DFT results

alpha-quartz silicon(IV) oxide in P3121, (0001) in-plane biaxial strain of +2%, no out-of-plane cell relaxation / mBJ / theoretical band gap: 8.38 eV [observed: unstrained SiO2 (quartz, P3121): band gap 9.0 eV (approximate)]
monoclinic Hg3AsO4I in Pc / HSE06+D3 / theoretical band gap: 2.28 eV
hexagonal NbLi4S2Cl3 in P-6m2 / HSE06+D3 / heat of formation: -1.86 eV/atom
Cs2AgBi in Cmcm / r2SCAN+rVV10, harmonic / lowest optical phonon frequency ω_opt(Γ) in r2SCAN (< 0 if imaginary): 21 1/cm / highest optical phonon frequency at the Gamma point calculated with r2SCAN without LO/TO splitting: 168 1/cm / minimum r2SCAN phonon frequency at cell-doubling zone-boundary points (negative if imaginary): 12 1/cm / phonon ω_min (r2SCAN, negative if imaginary, else 0): 0 1/cm / r²SCAN maximum phonon frequency ω_max: 171 1/cm / mean vibrational frequency from the r²SCAN functional: 60 1/cm